DFT results

ordered Sr₁.₅Ca₀.₅HfSnO₆ in P-4 was studied in MACE-MPA-0 (machine-learned potential), where its volume of the unit cell equals 272.0 Å³, its number of atoms in the cell equals 20 and its volume per atom equals 13.60 Å³.

Within HSE06, SnGe₉ in I-4m2 is found to have a unit cell volume of 481.8 Å³, a number of formula units Z of 2 and a volume per atom of 24.09 Å³.

Li₂InPb in P4/mmm was studied in r²SCAN, where its unit cell volume (Z = 1) equals 82.96 Å³ and its volume per atom equals 20.74 Å³.

Within r²SCAN, K₂EuSi₄O₁₀ in P-1 is found to have a volume of the conventional unit cell (34 atoms) of 534.1 Å³.

Within r²SCAN, BaPtGaSn₂ in I4mm is found to have a cell volume V of 253.6 Å³ and a number of formula units Z of 2.

Hf₃Ni₄Zn₂ in C2/m was studied in PBEsol, where its unit cell volume (Z = 2) equals 262.2 Å³ and its volume per atom equals 14.56 Å³.

K3Ta2PO9 in P-3m1 was studied in optB88-vdW, where its unit cell volume equals 171.4 Å³ and its number of formula units Z equals 1.

In₃TiSn₂N₂ in P3m1 was studied in vdW-DF3-opt2, where its unit-cell volume (8 atoms) equals 158.4 Å³.

Within r²SCAN, Pb₄AlRuTa₂O₁₂ in I4/mmm is found to have a conventional cell volume of 503.4 Å³ and a number of formula units Z of 2.

SnGe₃SSe₃ in Pm was studied in rVV10, where its unit cell volume equals 201.9 Å³ and its number of formula units Z equals 1.

Within optB88-vdW, HgPdSi₂ in Cmcm is found to have a unit-cell volume (16 atoms) of 295.9 Å³.

Within r²SCAN, Zn3Al2 in I4/mmm is found to have a unit-cell volume of 151.4 Å³, a number of formula units Z of 2 and a volume per atom of 15.14 Å³.